ordered Ge$_{0.5}$Si$_{0.5}$C [#115], -2% equibiaxial strain in (100)
functional: PET-OMat-S+D3(BJ) (machine-learned potential)
average volume per atom: 11 Å³/atom

SrAcAlO4 [I4mm]
functional: an optimally tuned hybrid (PBE-based, with a spin-orbit correction)
calculated difference between the minimum direct gap and the fundamental gap with the optimally tuned hybrid functional: 0.13 eV

UTeO$_6$ [#63]
functional: HSE06+D3
E$_f$: -2.0 eV per atom

AgAlCl$_5$ [#12]
functional: r2SCAN+rVV10
ρ: 2.78 g/cm^3
decomposition energy (negative if stable): 49 meV/atom
cohesive energy: 3.18 eV per atom

Na$_4$SrP$_2$ [#166]
functional: r2SCAN+rVV10
calculated E$_g$: 1.4 eV

LaCu$_4$PO [#164]
functional: r2SCAN+rVV10
charge-current spin polarization P$_j$ (majority spin positive): 0.0 %
rms Fermi velocity: 4.24 10⁵ m/s
ħω_p (minimum over directions): 0.77 eV
bulk resistivity times mean free path, ρ$_{0λ}$: 23.6 10⁻¹⁶ Ω m²
ρλ along the best axis: 16.4 10⁻¹⁶ Ω m²
resistivity times electron mean free path along the axis where the product is largest: 190.0 10⁻¹⁶ Ω m²

Nd2O2S [P-3m1]
functional: DFT-r2SCAN
elastic shear modulus: 60 GPa
Young's modulus: 154 GPa

ThMn$_2$BiN [#63]
functional: r2SCAN+rVV10
ρ: 9.19 g/cm^3
decomposition energy (negative if stable): 31 meV/atom
cohesive energy: 4.98 eV per atom
DOS(E$_F$): 0.38 per eV per atom